Positive charge carriers (holes) in monoclinic RbH2PO4 (No. 11) was studied in HSE06 + SOC (remark: The holes are so heavy that they may hop rather than move in bands, which the calculation assumes), where its Seebeck coefficient (1e+18 cm⁻³ doping, 600 K) equals 774 μV K⁻¹, its Seebeck coefficient (1e+19 cm⁻³ doping, 600 K) equals 576 μV K⁻¹, its Seebeck coefficient (1e+20 cm⁻³ doping, 600 K) equals 378 μV K⁻¹ and its Seebeck coefficient (1e+21 cm⁻³ doping, 600 K) equals 182 μV K⁻¹.

Positive charge carriers (holes) in monoclinic Ag2CdSiTe3Se (No. 8) was studied in HSE06 + SOC, where its Seebeck coefficient (1e+18 cm⁻³ doping, 600 K) equals 570 μV K⁻¹, its Seebeck coefficient (1e+19 cm⁻³ doping, 600 K) equals 378 μV K⁻¹, its Seebeck coefficient (1e+20 cm⁻³ doping, 600 K) equals 215 μV K⁻¹ and its Seebeck coefficient (1e+21 cm⁻³ doping, 600 K) equals 97 μV K⁻¹.